Computed values

[MACE-MPA-0 (machine-learned potential)] monoclinic InGaAl2O6 (No. 8): unit cell volume = 231.1 Å³, number of formula units Z = 2
[r2SCAN] W3Rh2SiC (Fd-3m): unit cell volume = 1468 Å³, number of formula units Z = 16
[r2SCAN+U] rhombohedral vanadium(III) fluoride (No. 167): unit cell volume (hexagonal axes, 24 atoms) = 301.7 Å³, volume per atom = 12.57 Å³
[PBE] tetragonal Al2PN (No. 115): unit cell volume = 60.21 Å³, number of formula units Z = 1